DFT results

Within r²SCAN+rVV10, an electron trapped by its own lattice distortion in Mg₂P₂Se₆ in R-3 is found to have a trapping energy of 0.26 eV, a level below conduction band of 1.07 eV and a distortion energy of 0.81 eV.

Within r²SCAN, Sc14ZrNb in Amm2 is found to have a field gradient Vzz (Zr) of -3.63 ×10²¹ V/m², a field gradient's asymmetry (Zr) of 0.70, a quadrupole coupling size (Zr) of 15.4 MHz, a highest NQR line (Zr) of 4.29 MHz, a field gradient Vzz (Nb) of 7.17 ×10²¹ V/m² and a field gradient's asymmetry (Nb) of 0.14.